Task: estimate the PBEsol result for GeHf3O8 in P-4m2.
Answer: unit-cell volume 128.8 Å³ and number of atoms in the cell 12

Task: estimate the PET-MAD-S 1.6 (machine-learned potential) result for Cd3N2 in C2/m.
Answer: unit-cell volume (30 atoms) 452.9 Å³

Task: estimate the PBEsol result for AuInPt3Sn in P3m1.
Answer: unit-cell volume 102.7 Å³, number of atoms in the cell 6 and volume per atom 17.12 Å³

Task: estimate the r2SCAN result for BaNi3P3 in Pm-3n.
Answer: unit-cell volume 242.8 Å³ and number of atoms in the cell 14

Q: What does CHGNet 0.3.0 (machine-learned potential) give for MnFeGe in P63/mmc?
A: The unit-cell volume (6 atoms) is 74.65 Å³.

Task: estimate the r2SCAN result for F6Na3Sc in R3.
Answer: unit-cell volume (hexagonal axes, 30 atoms) 402.0 Å³

Task: estimate the PBEsol result for Br6MoRb2 in Fm-3m.
Answer: unit-cell volume (Z = 4) 1122 Å³

Q: What does PBEsol give for L1₂-ordered AgPt3?
A: The unit-cell volume is 61.10 Å³ and the number of formula units Z is 1.

Q: What does r2SCAN give for LiN3Zr2 in C2/m?
A: The unit-cell volume (Z = 4) is 282.0 Å³.

Task: estimate the r2SCAN result for Au3Sr3Zn8 in Immm.
Answer: unit-cell volume 573.2 Å³, number of atoms in the cell 28 and volume per atom 20.47 Å³

Task: estimate the MACE-MPA-0 (a learned potential that was trained on PBE), at its own relaxed structure and not DFT's result for α-BeO4S.
Answer: unit-cell volume 148.4 Å³ and number of formula units Z 2

Q: What does PBEsol give for Co8Mo3Ti in P-4m2?
A: The unit-cell volume (Z = 1) is 139.6 Å³.

Q: What does PBE+D3 give for cubic AsB in F-43m?
A: The unit-cell volume (Z = 4) is 109.9 Å³.

Task: estimate the PBE result for F2Sn in P4_12_12.
Answer: unit-cell volume (12 atoms) 240.2 Å³

Q: What does r2SCAN give for AgPtSc2 in P4/mmm?
A: The unit-cell volume is 74.40 Å³ and the number of formula units Z is 1.

Task: estimate the AM05 result for AuAg5 in P-62m.
Answer: unit-cell volume (Z = 1) 100.2 Å³